{"compound": "Ag1 Bi2 F12", "space_group": "P-1, no. 2", "method": "HSE06", "calculated layer band gap [eV]": 2.94}
{"compound": "N3 Sr2 Ta1", "space_group": "C2/c, no. 15", "method": "r2SCAN", "mean linear thermal expansion (100 K) [ppm/K]": 6.7, "mean linear thermal expansion (200 K) [ppm/K]": 9.0, "mean linear thermal expansion (300 K) [ppm/K]": 9.9, "mean linear thermal expansion (400 K) [ppm/K]": 10.3, "mean linear thermal expansion (500 K) [ppm/K]": 10.6, "mean linear thermal expansion (700 K) [ppm/K]": 10.8}
{"compound": "Ca1 Ni1 Sn2", "space_group": "Cmcm, no. 63", "method": "r2SCAN", "mean Bader charge (Ca) [e]": 1.36, "mean Bader charge (Ni) [e]": -0.66, "mean Bader charge (Sn) [e]": -0.35}
{"compound": "C1 N2 Nd2 O2", "space_group": "P-3m1, no. 164", "method": "r2SCAN", "isochoric specific heat at 298 K [J/(g K)]": 0.359}
{"compound": "As2 Sr3", "space_group": "I-42d, no. 122", "method": "r²SCAN+rVV10", "hole mass (in the ab plane) [m_e]": 0.68, "hole mass (along c) [m_e]": 2.2}
{"compound": "Bi14MoO24", "space_group": "I4/m", "method": "r2SCAN", "hole mass (in the ab plane) [m_e]": 3.0, "hole mass (along c) [m_e]": 7.9}
{"compound": "B2 MgAg", "method": "LAK", "bulk modulus [GPa]": 58, "observed": "bulk modulus = 66.2 GPa (beta', single crystal, 250 K, from single-crystal elastic constants)"}
{"compound": "Ho1 In1 Mg1", "space_group": "P-62m, no. 189", "method": "r2SCAN", "states at the Fermi level per eV per atom of its element (Ho 5d)": 0.25, "states at the Fermi level per eV per atom of its element (In 5s)": 0.001, "states at the Fermi level per eV per atom of its element (In 5p)": 0.087}
{"compound": "O2 Ti1", "space_group": "Pbcn, no. 60", "method": "r²SCAN shifted to the HSE06 gap", "onset of direct absorption at 1 per μm [eV]": 3.99, "calculated onset above band gap [eV]": 0.30, "onset of direct absorption at 10 per μm [eV]": 4.26, "direct absorption at 589 nm [per μm]": 0.00, "efficiency of an ideal solar cell 0.5 μm thick by direct absorption [%]": 0.1}
{"compound": "Ba1 S6 U1 Zr1", "space_group": "P-31c, no. 163", "method": "r²SCAN+rVV10", "field gradient Vzz (Ba) [×10²¹ V/m²]": -0.42, "field gradient's asymmetry (Ba)": 0.00, "quadrupole coupling size (Ba) [MHz]": 2.38, "highest NQR line (Ba) [MHz]": 1.19, "field gradient Vzz (U) [×10²¹ V/m²]": -10.4, "field gradient's asymmetry (U)": 0.00}
{"compound": "Mg3 Rh4 Zn1", "space_group": "R-3m, no. 166", "method": "r2SCAN", "states at the Fermi level per eV per atom of its element (Rh 4d)": 0.64, "states at the Fermi level per eV per atom of its element (Zn 3d)": 0.027}
{"compound": "WMo3Fe8", "space_group": "P3m1", "method": "r2SCAN", "states at Fermi level with spin-orbit coupling [per eV per atom]": 0.69}
{"compound": "As3 Ga4 P1", "space_group": "P-43m, no. 215", "system": "holes", "method": "r²SCAN with spin–orbit coupling", "Seebeck coefficient at 900 K (doping 1e+18 per cm³) [μV/K]": 634, "Seebeck coefficient at 900 K (doping 1e+19 per cm³) [μV/K]": 438, "Seebeck coefficient at 900 K (doping 1e+20 per cm³) [μV/K]": 252, "Seebeck coefficient at 900 K (doping 1e+21 per cm³) [μV/K]": 108}
{"compound": "Pd2Zn3", "space_group": "R-3m", "method": "r2SCAN", "plasma frequency [eV]": 6.55, "rms Fermi velocity [×10⁵ m/s]": 11.2, "resistivity times mean free path [×10⁻¹⁶ Ω m²]": 13.1, "lowest plasma frequency [eV]": 4.90, "highest plasma frequency [eV]": 7.24, "resistivity times mean free path along best axis [×10⁻¹⁶ Ω m²]": 11.0}
{"compound": "PdNiAuIn2", "space_group": "P3m1", "system": "(11-20) surface, 6.5 Å film", "method": "vdW-DF-C09", "work function [eV]": 4.41}
{"compound": "F5 Mn1 Mo1", "space_group": "C2/c, no. 15", "method": "r²SCAN+U shifted to the HSE06 gap", "refractive index at long wavelengths": 1.57, "electronic permittivity": 2.47, "refractive index at 589 nm": 1.59, "birefringence at long wavelengths": 0.039, "birefringence at 589 nm": 0.043, "Abbe number": 44}
{"compound": "Mo1 Rh2 Ti6 W3", "space_group": "I4mm, no. 107", "method": "r2SCAN", "density [g/cm³]": 10.20, "mean distance to the nearest neighbour [Å]": 2.711, "lattice constant a [Å]": 4.421, "lattice constant c [Å]": 18.99, "mean distance from Mo to its 8 nearest neighbours [Å]": 2.716, "mean distance from W to its 8 nearest neighbours [Å]": 2.724}
{"compound": "Mo1 Ni5", "space_group": "P-62m, no. 189", "method": "PBEsol", "volume [Å³ per atom]": 11.1}
{"compound": "Sr2CrVO6", "space_group": "Fm-3m", "method": "r²SCAN+U", "highest mode slope [cm-1/GPa]": 5.6, "highest mode Gruneisen parameter": 1.32, "least Gruneisen parameter of modes from 50 cm-1": 0.4, "bulk modulus [GPa]": 185}
{"compound": "MgSb", "space_group": "Pnma", "method": "r²SCAN+rVV10", "resistivity times mean free path along worst axis [×10⁻¹⁶ Ω m²]": 641}
{"compound": "In2 Se5 Zn2", "space_group": "R3m, no. 160", "method": "r²SCAN+rVV10", "gap slope with pressure [meV/GPa]": 88.3, "calculated gap slope with log volume [eV]": -4.57, "calculated least direct gap slope with log volume [eV]": -4.57, "hydrostatic bulk modulus [GPa]": 51.7}
{"compound": "baddeleyite-type HfO2", "method": "GW (G0W0 from HSE06)", "calculated band gap [eV]": 6.18, "observed": "band gap = 5.7 eV (monoclinic)"}
{"compound": "Se2 Si1", "space_group": "P21/c, no. 14", "system": "interstitial Se (Se_i), defect formation energy minimized over growth conditions", "method": "r²SCAN+rVV10 with HSE06 band edges", "formation energy with Fermi level at valence band top (charge +2) [eV]": 0.55, "formation energy with Fermi level at valence band top (charge +1) [eV]": 0.46, "formation energy with Fermi level at valence band top (charge 0) [eV]": 0.79, "formation energy with Fermi level at valence band top (charge -1) [eV]": 3.48, "formation energy with Fermi level at valence band top (charge -2) [eV]": 6.29}
{"compound": "Al1 Mo1 Ni2", "space_group": "P4/mmm, no. 123", "method": "PET-OMat-S (machine-learned potential)", "lowest optical phonon at the zone centre (negative if imaginary) [cm⁻¹]": 155.1}